First-principles data

- Sc5NiGa4 (space group P4/mmm): DFT-r2SCAN main component Vzz of the EFG tensor at Ni -0.27 ×10²¹ V/m², electric field gradient asymmetry η at the nickel nucleus 0.00, magnitude of e²qQ/h at the Ni site 1.04 MHz, maximum nickel nuclear quadrupole resonance (NQR) frequency 0.521 MHz
- Heusler Ni2TaGa: DFT-r2SCAN ratio of absorption cross-section to particle volume for a small sphere suspended in water at wavelengths of 400 to 700 nm 9.3 μm²/μm³, ratio of absorption cross-section to particle volume for a small sphere suspended in water at wavelengths of 700 to 1350 nm 7.1 μm²/μm³
- film of In(110) (I4/mmm) on Ni3B(001) (Pnma): r²SCAN+rVV10 interfacial work of separation 3.01 J/m², minimum interfacial distance 2.49 Å, contact potential across the interface -0.696 eV
- Y4RhBi (space group P2_1/m, monoclinic): DFT-r2SCAN elastic stiffness constant C44 29.8 GPa, elastic stiffness constant C55 32.5 GPa, elastic stiffness constant C15 -17.0 GPa, elastic stiffness constant C35 4.8 GPa
- CaPd6As4 (space group P-6m2, hexagonal): DFT-r2SCAN ratio of absorption cross-section to particle volume for a small sphere suspended in water at wavelengths of 400 to 700 nm 21 μm²/μm³, ratio of absorption cross-section to particle volume for a small sphere suspended in water at wavelengths of 700 to 1350 nm 6.1 μm²/μm³
- CoGe2 (space group C2/m): DFT-HSE06 DOS near EF (about ±0.2 eV) 0.315 states/eV per atom
- Ba2AuSn3 (space group Fmmm, orthorhombic): DFT-r2SCAN minimum Au–Sn interatomic distance 2.69 Å, minimum Ba–Sn interatomic distance 3.73 Å
- K2Mn3Po4 (space group Ibam, orthorhombic): r²SCAN+rVV10 bulk modulus 20 GPa
- V6MoRh (space group Cmmm, orthorhombic): DFT-r2SCAN (remark: metallic, and in good metals electrons carry most of the heat) electron thermal conductivity ke at 300 K (WF law) 45 W/m·K, Pugh's ratio B/G 3.22, longitudinal acoustic velocity 6.37 km/s, transverse sound velocity 2.98 km/s, Debye-averaged speed of sound 3.36 km/s, Debye temp. 420 K, lower limit of lattice thermal conductivity 1.2 W/m·K
- PtNi5 (space group P4/mmm, tetragonal): DFT (LDA) (remark: doubtful: it includes the strain energy of another functional's geometry) ΔHf 0.04 eV per atom
- Ca5Mg4Ga (space group P4/mmm, tetragonal): DFT-r2SCAN orbital-resolved DOS at EF for Ca 3d (eV⁻¹ per Ca atom) 0.73, orbital-resolved DOS at EF for Ga 4s (eV⁻¹ per Ga atom) 0.028, orbital-resolved DOS at EF for Ga 4p (eV⁻¹ per Ga atom) 0.64
- Bi2MnS4 (space group C2/m, monoclinic): DFT-r2SCAN electron DOS effective mass 0.75 m_0, Nc at 300 K 1.6e+19 cm^-3, CB1–CB2 separation within the CBM spin channel 0.08 eV, effective mass of a hole (m*h) 0.82 m_0, valence band DOS mass 1.0 m_0, 300 K effective density of valence-band states NV 2.5e+19 cm^-3